Simulation summary

Task: estimate the r²SCAN+rVV10 result for C12H20N14Ni (P-1).
Answer: valence band effective density of states N_v at 300 K 3e+20 cm^-3, energy separation to the next valence band of the same spin 0.04 eV and depth of the opposite-spin valence-band top below the VBM 0.03 eV

Task: estimate the r²SCAN+U result for AmU2O6 (P2).
Answer: valence band effective density of states N_v at 300 K 1e+20 cm^-3, energy separation to the next valence band of the same spin 0.02 eV and depth of the opposite-spin valence-band top below the VBM 2.70 eV

Q: What does r²SCAN+U+rVV10 give for MnN2F4 (C2/m)?
A: The valence band effective density of states N_v at 300 K is 3.6e+20 cm^-3, the energy separation to the next valence band of the same spin is 0.08 eV and the depth of the opposite-spin valence-band top below the VBM is 0.45 eV.

Q: What does r²SCAN+rVV10 give for CsCdPuS3 (Cmcm)?
A: The valence band effective density of states N_v at 300 K is 1.5e+20 cm^-3, the energy separation to the next valence band of the same spin is 0.01 eV and the depth of the opposite-spin valence-band top below the VBM is 1.73 eV.

Q: What does r²SCAN give for PuRb2As2O6 (C2/m)?
A: The valence band effective density of states N_v at 300 K is 3.7e+20 cm^-3, the energy separation to the next valence band of the same spin is 0.00 eV and the depth of the opposite-spin valence-band top below the VBM is 0.55 eV.

Task: estimate the r²SCAN+U+rVV10 result for VTl2Br4 (Pbam).
Answer: valence band effective density of states N_v at 300 K 5.4e+19 cm^-3, energy separation to the next valence band of the same spin 0.00 eV and depth of the opposite-spin valence-band top below the VBM 1.20 eV

Q: What does r²SCAN+rVV10 give for PuSm3Cs3S8 (R-3m)?
A: The valence band effective density of states N_v at 300 K is 6.8e+19 cm^-3, the energy separation to the next valence band of the same spin is 0.00 eV and the depth of the opposite-spin valence-band top below the VBM is 0.42 eV.

Q: What does r²SCAN+U give for MnV3(PO4)4 (Pm)?
A: The valence band effective density of states N_v at 300 K is 2.1e+20 cm^-3, the energy separation to the next valence band of the same spin is 0.03 eV and the depth of the opposite-spin valence-band top below the VBM is 1.96 eV.

Task: estimate the r²SCAN result for RhCu2TeO6 (P-1).
Answer: valence band effective density of states N_v at 300 K 2.7e+20 cm^-3, energy separation to the next valence band of the same spin 0.03 eV and depth of the opposite-spin valence-band top below the VBM 0.27 eV

Q: What does r²SCAN+rVV10 give for USrK2Se4 (P2/m)?
A: The valence band effective density of states N_v at 300 K is 8.9e+19 cm^-3, the energy separation to the next valence band of the same spin is 0.32 eV and the depth of the opposite-spin valence-band top below the VBM is 1.08 eV.

Task: estimate the r²SCAN result for ZnCm6Si2S14 (P3).
Answer: valence band effective density of states N_v at 300 K 3.8e+20 cm^-3, energy separation to the next valence band of the same spin 0.00 eV and depth of the opposite-spin valence-band top below the VBM 0.02 eV

Task: estimate the r²SCAN+U+rVV10 result for InNiCsCl6 (P312).
Answer: valence band effective density of states N_v at 300 K 5.1e+20 cm^-3, energy separation to the next valence band of the same spin 0.00 eV and depth of the opposite-spin valence-band top below the VBM 0.31 eV